Computed values

Calculations on PrYbSe3 [Cmcm] with r2SCAN+rVV10 yield a total magnetization excluding the 4f moments of praseodymium of 0.00 μB per formula unit.